{"formula": "LiNiPd2", "sg": "P4/mmm, No. 123", "case": "(110) face", "xc": "GGA-PBEsol", "work function Φ [eV]": 4.2}
{"formula": "AsGa4Sb3", "sg": "P-43m, No. 215", "case": "electrons", "xc": "HSE06+SOC", "largest ratio of power factor to scattering time at 300 K [×10¹⁰ W/(m K² s)]": 1.5, "largest ratio of power factor to scattering time at 600 K [×10¹⁰ W/(m K² s)]": 5.3, "largest ratio of power factor to scattering time at 900 K [×10¹⁰ W/(m K² s)]": 13}
{"formula": "AlHg2KS4", "sg": "I222, No. 23", "xc": "HSE", "calculated E_gap [eV]": 2.5}
{"formula": "GeIr2Si", "sg": "Pmn21, No. 31", "xc": "r²SCAN", "imaginary part of the interband dielectric function at 0.5 eV": 17, "imaginary part of the interband dielectric function at 0.75 eV": 11, "imaginary part of the interband dielectric function at 1 eV": 9.8, "imaginary part of the interband dielectric function at 1.25 eV": 8.8, "imaginary part of the interband dielectric function at 1.5 eV": 9.2, "imaginary part of the interband dielectric function at 2 eV": 9.2}
{"formula": "B6Mn5", "sg": "Cmmm, No. 65", "xc": "PBEsol+DMFT at 600 K with a fixed double counting, paramagnetic", "paramagnetic DMFT band gap [eV]": 0.0, "maximum DMFT instantaneous local moment √⟨m_z²⟩ [μB]": 2.35, "maximum persistent local magnetic moment along one axis in the paramagnetic state (DMFT) [μB]": 1.51}
{"formula": "CuO4SnZn", "sg": "Imma, No. 74", "case": "evaluated at temperature T = 600 K", "xc": "r²SCAN", "frequency at 50% cumulative lattice thermal conductivity for 100 nm grains [cm-1]": 80, "frequency at 90% cumulative lattice thermal conductivity for 100 nm grains [cm-1]": 250}
{"formula": "BaO12W4", "sg": "Im-3m, No. 229", "xc": "r²SCAN+U", "net magnetization [T]": 0.020, "electron spin polarisation at εF [%]": 2}
{"formula": "AlIn2LaS6", "sg": "C2/c, No. 15", "xc": "r²SCAN+rVV10", "electron effective mass me* at 24° to [101] [m_0]": 0.57, "electron effective mass along the b axis [m_0]": 0.63, "electron effective mass me* at 9° to [10−1] [m_0]": 1.9}
{"formula": "Pb3SnTe4", "sg": "P4/mmm, No. 123", "xc": "r²SCAN+rVV10 shifted to the HSE06 gap", "calculated excess of the optical onset over the energy gap [eV]": 0.28, "photon energy at which the direct absorption coefficient reaches 10 μm⁻¹ [eV]": 1.31, "direct-transition absorption coefficient α(589 nm) [per μm]": 89, "η_max of an ideal 0.5 μm thick solar cell (direct transitions only) [%]": 18.3}
{"formula": "Ge2Ni2Zr", "sg": "P4/nmm, No. 129", "case": "gallium atom occupying a germanium lattice site (5-fold site), substituted fraction x = 1/16", "xc": "HSE", "remark": "doubtful: it relaxed to a cell whose proportions differ from the given one's by over 8%", "substitution energy [eV]": 0.4}
{"formula": "La2Mn3O14Sb3", "sg": "C2/m, No. 12", "xc": "r²SCAN+U", "valence band edge splitting ΔEv between spin channels [eV]": 0.51, "E_CBM(opposite spin) − E_CBM [eV]": 0.52}
{"formula": "Pd4Sb4Ti2Zr", "sg": "I-42m, No. 121", "xc": "r²SCAN", "occupation n_5s per Sb atom": 1.6, "mean energy of the filled antimony 5s states measured from the valence band edge [eV]": -9.58, "occupation n_5p per Sb atom": 3.7, "mean energy of the filled antimony 5p states measured from the valence band edge [eV]": -2.88}